Computed values

At the DFT-r2SCAN level, Y2Pd (I4/mmm, no. 139) shows a site moments (Y) of 0.23 μB and a site moments (Pd) of 0.06 μB.
According to r2SCAN+rVV10, K2PuS3 (C2/m, no. 12) has a site moments (Pu) of 4.05 μB.
At the r2SCAN+U level, Tl3UBr6 (P21/c) shows a site moments (U) of 2.78 μB.
At the DFT-r2SCAN level, Mn2Bi3 (R-3c) shows a site moments (Mn) of 3.89 μB and a site moments (Bi) of -0.15 μB.